Al3CrZr24N32 (space group I4/mmm, No. 139) by r2SCAN => width of the transparency window above the lowest plasmon 0.12 eV, photon-energy span of the hyperbolic band 0.00 eV, C* value in CIELAB colour space 14, lightness index L* 39, a* (CIE 1976 L*a*b*) 5, yellowness (b*) -13